DFT results

r²SCAN predicts that bulk Cu2Al3 has a volume change on forming from the elements of 2.93 %, a heat of formation of -93.10 kJ/mol, an energy above competing phases of -0.90 kJ/mol, a Young's modulus of 168.400 GPa, a bulk modulus of 117.7 GPa and a shear modulus of 66.8 GPa. r²SCAN predicts that V2CoNi9 [P4/mmm] has an energy above hull of 40 meV/atom, a cohesive energy of 4.78 eV/atom, a states at Fermi level of 0.41 per eV per atom, an unenhanced Sommerfeld coefficient of 11.5 mJ/(mol K²) and a density of 8.82 g/cm³.